r²SCAN gives cubic AuPF$_{6}$ [Fm$\bar{3}$m, no. 225] a unit cell volume (Z = 4) of 569.6 Å³ and a volume per atom of 17.80 Å³.

r2SCAN+D3(BJ) gives monoclinic ordered Hf$_{0.8}$Ti$_{0.2}$Se$_{2}$ [C2/m, no. 12] a volume of the unit cell (30 atoms) of 734.5 Å³ and a volume per atom of 24.48 Å³.

GGA-PBEsol predicts that InAlP2 [P-4m2] has a unit-cell volume of 182.3 Å³ and a number of atoms in the cell of 8.

GGA-PBEsol gives tetragonal barium titanium sulfide [P4mm, no. 99] a unit cell volume of 108.0 Å³ and a number of atoms in the cell of 5.

rev-vdW-DF2 predicts that 12H-cadmium iodide [P$\bar{3}$m1, no. 164] has a unit cell volume of 647.8 Å³ and a number of formula units Z of 6.

r²SCAN gives YMg14Sb [Amm2] a unit cell volume (Z = 2) of 744.6 Å³.

r²SCAN predicts that orthorhombic Y$_{3}$GaO$_{6}$ [Cmc2$_{1}$, no. 36] has a volume of the conventional unit cell (Z = 4) of 530.0 Å³.

SevenNet-l3i5 (machine-learned potential) predicts that CdSnO3 [R32] has a cell volume V (hexagonal axes, Z = 6) of 405.9 Å³.

r²SCAN gives orthorhombic Ba$_{2}$YCu$_{2}$CoO$_{7}$ [Pmmm, no. 47] a volume of the unit cell of 173.7 Å³ and a number of atoms in the cell of 13.

MACE-MPA-0 (machine-learned potential) predicts that orthorhombic DyLuNi$_{2}$Ga$_{4}$ [Amm2, no. 38] (remark: not the ground state) has a cell volume of 269.9 Å³ and a number of atoms in the cell of 16.

PET-MAD-S 1.6 (machine-learned potential) predicts that hexagonal AuAg$_{3}$ [P6$_{3}$/mmc, no. 194] has a cell volume V of 140.6 Å³, a number of atoms in the cell of 8 and a volume per atom of 17.58 Å³.

r²SCAN predicts that monoclinic Sr$_{3}$Au$_{2}$Zn$_{4}$ [C2/m, no. 12] has a unit cell volume of 450.5 Å³ and a number of atoms in the cell of 18.

r2SCAN+rVV10 predicts that ZrNbSe3Te [Pm] has a unit cell volume of 298.0 Å³ and a number of atoms in the cell of 12.

GGA-PBE predicts that tetragonal Cs$_{2}$LiInCl$_{6}$ [P4/mmm, no. 123] has a conventional cell volume of 305.7 Å³ and a number of formula units Z of 1.

HSEsol predicts that triclinic CsTaSiS$_{5}$ [P$\bar{1}$, no. 2] has a unit cell volume of 415.5 Å³ and a number of formula units Z of 2.

r2SCAN+rVV10 predicts that Cr7Ge [Pm-3] has a cell volume V (8 atoms) of 92.56 Å³.

r²SCAN gives Pt [Fm-3m] a unit cell volume (4 atoms) of 61.67 Å³ and a volume per atom of 15.42 Å³.

r²SCAN predicts that NaLuO2 [Fd-3m] has a cell volume of 830.7 Å³ and a number of atoms in the cell of 64.

r²SCAN gives orthorhombic Hf$_{3}$Cr$_{2}$FeAu$_{3}$Si$_{6}$ [F222, no. 22] a unit cell volume (60 atoms) of 954.2 Å³ and a volume per atom of 15.90 Å³.

MACE-MPA-0 (machine-learned potential) predicts that monoclinic CdZn$_{3}$O$_{4}$ [Cm, no. 8] has a unit-cell volume of 215.4 Å³ and a number of formula units Z of 2.

rev-vdW-DF2 gives monoclinic ordered SnSe$_{0.75}$Te$_{0.25}$ [Pm, no. 6] a unit cell volume of 228.9 Å³ and a number of atoms in the cell of 8.

RPBE predicts that L12 AgAu3 [Pm-3m] has a cell volume V of 75.49 Å³, a number of atoms in the cell of 4 and a volume per atom of 18.87 Å³.

r2SCAN+rVV10 predicts that orthorhombic KNaV$_{2}$N$_{4}$ [Pmma, no. 51] has a unit cell volume of 216.2 Å³ and a number of atoms in the cell of 16.

r2SCAN+U+rVV10 gives monoclinic TiGe$_{2}$F$_{8}$ [C2/m, no. 12] a unit cell volume (22 atoms) of 312.6 Å³ and a volume per atom of 14.21 Å³.